Simulation summary

Formula & Symmetry & Case & Theory & Remark & Result & expt. \\
\hline
amorphous BTaO$_4$–GaN interface & - & - & r²SCAN with hybrid band edges & a learned potential made the glass & ΔE$_v$ (barrier for holes) 1.663 eV & - \\
GdPt & #62 & - & vdW-DF3-opt2 & - & Gd spin moment 6.96 Bohr magnetons & - \\
Rb5O2Br & Cmcm & - & r²SCAN+rVV10 & - & electric field gradient V$_{zz}$ at O -1.22 ×10²¹ V/m²; η$_Q$(O) 0.73; absolute value of the nuclear quadrupole coupling constant of oxygen 0.757 MHz; O NQR frequency ν$_{NQR}$ (highest line) 0.209 MHz; electric field gradient V$_{zz}$ at Br -1.67 ×10²¹ V/m²; η$_Q$(Br) 0.83 & - \\
NiVO$_4$(110) & #15 & 13.6 Å film & r²SCAN+rVV10 & doubtful: the run may have ended in a false, metastable or unconverged electronic or spin state & net spin moment 0.22 μB per atom & - \\
Ca$_2$Ni$_4$InGe$_3$ & #115 & - & r2SCAN & - & Ca 3d projected DOS at the Fermi level (states/eV per Ca atom) 0.39; Ni 3d projected DOS at the Fermi level (states/eV per Ni atom) 0.62; In 5s projected DOS at the Fermi level (states/eV per In atom) 0.047; In 5p projected DOS at the Fermi level (states/eV per In atom) 0.43; Ge 4s projected DOS at the Fermi level (states/eV per Ge atom) 0.039; Ge 4p projected DOS at the Fermi level (states/eV per Ge atom) 0.47 & - \\
CuZn$_2$GaS$_4$ & #82 & - & HSE06 & - & calculated E$_g$ 2.52 eV & - \\
hexagonal ReB$_2$(0001) & - & outermost layer Re, subsurface B & r2SCAN & - & work function 4.42 eV & - \\
CaAu$_2$GaAl & #129 & neutral vacant gallium site, 30-atom cell & PBEsol & - & electronic DOS in a window of about ±0.4 eV centered on the Fermi energy 0.441 states/eV per atom & - \\
Ba$_2$GeO$_4$ & #14 & - & r2SCAN & - & B$_0$ 70 GPa & - \\
Ac2NiSnO6 & P21/c & - & r²SCAN+U & - & E above hull 0.0 meV per atom; density ρ 8.95 g/cm^3; formation energy per atom including spin-orbit coupling -2.773 eV per atom & - \\
BaCa$_3$Sn$_2$Sb$_4$ & #5 & - & SevenNet-l3i5 (machine-learned potential) & - & mean atomic volume 32.1 Å^3/atom & - \\
K$_2$V$_8$O$_{21}$ & #12 & - & r2SCAN & - & CBM effective mass 1.70 m0 & - \\
Y$_2$Sc$_3$InN$_6$ & #25 & neutral vacant scandium site (site 3 of 3), 24-atom cell & HSE06 & doubtful: the moment doesn't fit the electron count, so bands are partly filled on this k-mesh & calculated widest band gap in the vicinity of the Fermi level 1.190 eV; calculated HOMO-LUMO gap 0.000 eV; total spin moment m$_s$ of the cell 1.749 Bohr magnetons; maximum local spin moment 0.455 Bohr magnetons & - \\
Pd$_3$PtGa & #62 & - & r2SCAN & - & Im ε$_{inter}$ at ħω = 0.5 eV 96; Im ε$_{inter}$ at ħω = 0.75 eV 75; Im ε$_{inter}$ at ħω = 1 eV 49; Im ε$_{inter}$ at ħω = 1.25 eV 35; Im ε$_{inter}$ at ħω = 1.5 eV 28; Im ε$_{inter}$ at ħω = 2 eV 21 & - \\
W$_4$IrC$_3$ & #187 & - & r2SCAN & - & formation energy from the elements -0.17 eV per atom & - \\
Li$_2$TlGaSe$_2$Te$_2$ & #1 & - & revPBE0 & - & calculated lowest direct bandgap 1.221 eV & - \\
BaO & #136 & - & WC & - & calculated lowest direct bandgap 1.920 eV & BaO (NaCl type, Fm-3m): smallest direct gap = 3.98 eV (single crystal, 2 K, direct gap at X point) \\
NbCoPdSi$_2$ & #119 & - & PET-OMat-S (machine-learned potential) & - & wavenumber of the lowest-lying optical phonon at the Brillouin zone centre (negative if imaginary) 116.0 cm⁻¹ & - \\
K$_3$AuSe$_2$ & #167 & hole-type charge carriers & HSE06+SOC & - & (PF/τ)_max (300 K) 9.7 ×10¹⁰ W/(m K² s); (PF/τ)_max (600 K) 10 ×10¹⁰ W/(m K² s); (PF/τ)_max (900 K) 10 ×10¹⁰ W/(m K² s) & - \\
Sr2CaSn6 & C2/m & - & r2SCAN & - & Im ε$_{inter}$ at ħω = 0.5 eV 34; Im ε$_{inter}$ at ħω = 0.75 eV 33; Im ε$_{inter}$ at ħω = 1 eV 31; Im ε$_{inter}$ at ħω = 1.25 eV 35; Im ε$_{inter}$ at ħω = 1.5 eV 31; Im ε$_{inter}$ at ħω = 2 eV 25 & - \\
Sc$_4$SiPSe$_2$ & #10 & - & r2SCAN & - & optical absorption per unit volume of a small spherical particle in water between 400 and 700 nm 16 μm²/μm³; optical absorption per unit volume of a small spherical particle in water between 700 and 1350 nm 6.7 μm²/μm³ & - \\
LaNiCuAl$_2$(100) & #129 & 4.2 Å film & r2SCAN & doubtful & electronic DOS in a window of about ±0.2 eV centered on the Fermi energy 0.769 states/eV per atom & - \\
Sr2Ni4AlGe3 & P-4m2 & - & r2SCAN & metallic, and in good metals electrons carry most of the heat & bulk-to-shear modulus ratio 2.23; speed of sound (longitudinal) 4.85 km/s; transverse acoustic velocity 2.57 km/s; Debye velocity 2.87 km/s; Debye temperature θ$_D$ 331 K; minimum lattice contribution to the thermal conductivity 0.83 W/(m·K) & - \\
Na2AgOsCl8 & P2/m & - & HSE06 & - & calculated E$_g$ 0.42 eV & - \\
CuAu$_3$In & #59 & - & r2SCAN & - & optical absorption per unit volume of a small spherical particle in water between 400 and 700 nm 24 μm²/μm³; optical absorption per unit volume of a small spherical particle in water between 700 and 1350 nm 2.3 μm²/μm³ & - \\
Ag$_2$Zn$_7$Ga$_2$ & #12 & - & r2SCAN & - & ħω_p 6.91 eV; r.m.s. Fermi speed 10.8 ×10⁵ m/s; resistivity–mean free path product (ρλ) 11.9 ×10⁻¹⁶ Ω m²; plasma frequency along the direction where it is lowest 6.26 eV; Drude plasma energy (maximum over directions) 8.02 eV; resistivity scaling figure of merit ρλ for the best axis 9.08 ×10⁻¹⁶ Ω m² & - \\
Zn$_2$Ga$_2$O$_5$(11-20) & #160 & - & r2SCAN & - & surface energy σ 1.07 J/m² & - \\
AgFePt$_2$O$_6$ & #12 & - & r²SCAN+U & - & B$_0$ 53 GPa & - \\
Te$_4$O$_9$ & #148 & at 300 K & r²SCAN+rVV10 & - & median free path of the heat carriers 40 nm; median group speed of heat-conducting phonon modes 2.2 km/s; median heat-carrier lifetime 14 ps & - \\
CoGeS & #4 & - & r²SCAN shifted to the HSE06 gap & - & refractive index at 7° from [001] at a wavelength of 589 nm 4.45; refractive index at 589 nm nearly parallel to a* 4.59; real part of the refractive index for E ∥ b at 589 nm 4.99 & - \\
SrAgGa$_3$ & #107 & - & PBEsol & - & electrical resistivity at 300 K 14.9 μΩ-cm & - \\
zinc blende BN & - & oxygen incorporated on the nitrogen sublattice next to a vacant boron site & PBE0 & v_B(-3) may not be converged & association energy (positive means attraction) for O$_\text{N}^{+}$ + Va$_\text{B}^{3-}$ -> (O$_\text{N}$-Va$_\text{B}$)$^{2-}$ 4.15 eV & - \\